First-principles data

C10H14N2O5 in P1 / r2SCAN+rVV10 / electron effective mass me* at 28° to [111] 11 m_0 / electron effective mass me* at 13° to [1−1−1] 13 m_0
SrZn2Al6 in P4/mmm / r²SCAN / zz component of the Sr electric-field-gradient tensor in its principal axis system 1.46 ×10²¹ V/m² / EFG asymmetry parameter η at the Sr site 0.00 / Sr quadrupolar coupling magnitude 10.8 MHz / highest nuclear quadrupole resonance frequency of strontium 1.80 MHz / zz component of the Zn electric-field-gradient tensor in its principal axis system -2.69 ×10²¹ V/m² / EFG asymmetry parameter η at the Zn site 0.00
(100) InGa2Cl7 surface in Pna2_1, Cl termination above Cl, Cl and InGa / r2SCAN+rVV10 / surface energy 0.14 J/m²
CoTa8Se8 in Pnma / r²SCAN / DOS at EF with SOC 0.36 per eV per atom
BaScGa2 in P4/mmm / r²SCAN / unscreened Drude plasma energy 4.51 eV / smallest eigenvalue of the unscreened plasma frequency tensor 3.10 eV / lowest volume plasmon energy Ep 11.53 eV / −ε1/ε2 at 633 nm 0.12 / fraction of incident sunlight absorbed by an opaque specimen 44 % / T_lum (film thickness 10 nm) 25 %
ordered CdSnSb1.5As0.5 in C2 / GW (G0W0 from HSE06) / calculated minimum direct band gap 0.12 eV / spectral weight of the quasiparticle peak at the VBM 0.75 / renormalisation factor Z at the conduction-band minimum 0.76
(100) Gd2Ti2O7 surface in Cmc2_1, Gd2Ti2O7 termination above Gd2Ti2O7, from the bulk band edges / HSE06 / E_vac − E_VBM 6.34 eV
ZrSiAs in Pnma / r²SCAN / interband contribution to ε2 at 0.5 eV 23 / interband contribution to ε2 at 0.75 eV 19 / interband contribution to ε2 at 1 eV 16 / interband contribution to ε2 at 1.25 eV 12 / interband contribution to ε2 at 1.5 eV 14 / interband contribution to ε2 at 2 eV 15
Li4ZnSe3 in Cc / HSE06 / calculated minimum direct band gap 2.95 eV / calculated E_gap with SO coupling 2.88 eV
(11-1) SrAs3 surface in C2/m, half a plane of As termination above As and As / r2SCAN+rVV10 / electron work function 4.41 eV
Zr4NiSn in I422 / MACE-MPA-0 (machine-learned potential) / softest optical mode frequency at q = 0 (negative if unstable) 49.00 cm^-1
RuCu8 in I4/mmm / LDA (remark: doubtful: it includes the strain energy of another functional's geometry) / formation energy per atom 0.15 eV/atom
Mn2ZnGa in P4/mmm / r²SCAN / formation energy per atom -0.15 eV/atom
(11-20) SrMg2Pt surface in R3m, 11.5 Å film / PET-MAD-S 1.6 (machine-learned potential) / surface energy 0.75 J/m²
Pd6Cu2In in C2/m / r²SCAN / unscreened Drude plasma energy 4.22 eV / smallest eigenvalue of the unscreened plasma frequency tensor 3.83 eV / −ε1/ε2 at 633 nm 0.57 / fraction of incident sunlight absorbed by an opaque specimen 32 % / T_lum (film thickness 10 nm) 24 % / spectral width of the indefinite-permittivity range 0.00 eV
Ba2BiSbO6(01-12) on top of SrTiO3(100) / r2SCAN+rVV10 / shortest interatomic distance across the interface 1.88 Å
C4H4O2N2 in P-1 / r2SCAN+rVV10 shifted to the HSE06 gap / principal refractive index at 589 nm (axis inclined 26° to c) 1.48 / refractive index n at 38° from [100] (λ = 589 nm) 1.91 / index of refraction at 589 nm along a principal axis tilted 42° from b 2.11
ScPd6Ga in Cmmm / r²SCAN / shortest Pd–Ga distance 2.64 Å / closest Pd–Pd contact distance 2.74 Å / shortest Sc–Pd distance 2.75 Å
ScTi5Sn3 in P63/mcm / r²SCAN / volume per atom 19.0 Å3/atom
Sr2Sn2N in P2_1/m / r2SCAN+rVV10 / zz component of the N electric-field-gradient tensor in its principal axis system 3.85 ×10²¹ V/m² / EFG asymmetry parameter η at the N site 0.18 / N quadrupolar coupling magnitude 1.90 MHz / highest nuclear quadrupole resonance frequency of nitrogen 1.51 MHz
(011) LiMnPO4 surface in Cmcm, Li termination above 4 O, P and 2 Mn / r2SCAN+U / unoccupied surface-state position below the conduction band edge 0.71 eV / mean in-plane tensile surface stress 0.9 N/m
PdTe3 in R-3m / vdW-DF3-opt2 / volume per atom 26.1 Å3/atom
ordered Zr0.25Ti0.75Zn in P4mm / PBEsol / formation energy per atom -0.16 eV/atom
WO(P2O7) in C2/m, O-site Cl, site 4i at 0.01 0 0.76 / r2SCAN+rVV10 with HSE06 band edges (remark: further charges may be stable) / zero-phonon line for hole capture in charge state 0 2.52 eV / Franck-Condon shift dFC for capture of a hole by a center of charge 0 0.72 eV / mean phonon energy Eph for capture of a hole by the 0 charge state 110 meV / lower-bound Huang-Rhys factor for capture of a hole by the defect with charge 0 6.6 / classical barrier height Eb for nonradiative h⁺ capture at q = 0 1.13 eV / peak emission energy Eem for hole capture at charge 0 (if radiative) 1.80 eV
Pb6Te3SeS2 in Pmmm / PBEsol / volume per atom 30.1 Å3/atom
HfMnGe2 in Pbam / r²SCAN / max. atomic moment 2.96 μB / volume magnetization μ0M 0.00 T / unsigned degree of spin polarisation at EF 0.00 % / energy gain of the FM state over the most stable alternative spin configuration -28 meV per magnetic atom
La3NiGaS7 in P6_3 / r²SCAN / compression modulus 58 GPa
SrLa2Cr2O7 in I4/mmm / r2SCAN+U shifted to the HSE06 gap / photon energy at which the direct absorption coefficient reaches 1 μm⁻¹ 4.19 eV / calculated absorption onset relative to the band gap 0.75 eV / photon energy at which the direct absorption coefficient reaches 10 μm⁻¹ 4.86 eV / coefficient of direct absorption for 589 nm light 0.00 per μm / ideal PCE at 0.5 μm absorber thickness (direct transitions only) 0.1 %
Nb2V3Mn in R-3m / r²SCAN / bulk modulus −V(∂P/∂V) 173 GPa
YPd2Sb in Fm-3m / r²SCAN / interband contribution to ε2 at 0.5 eV 20 / interband contribution to ε2 at 0.75 eV 16 / interband contribution to ε2 at 1 eV 17 / interband contribution to ε2 at 1.25 eV 22 / interband contribution to ε2 at 1.5 eV 26 / interband contribution to ε2 at 2 eV 24
a-Si0.61La0.34Al0.05O1.335N0.313 / r2SCAN+rVV10 (remark: a learned potential made the glass; this method failed its lab check; its conductivities tend to be low) / Allen–Feldman κ at 600 K 0.814 W m⁻¹ K⁻¹
WNiCoCu in F-43m / r²SCAN (remark: doubtful) / formation energy per atom 0.14 eV/atom